At the HISS+SOC level, LaSeS [Cm] (remark: doubtful: it includes the strain energy of another functional's geometry) shows an energy of mixing from LaSe2 and LaS2 in the Immm structure of 17.72 meV/atom.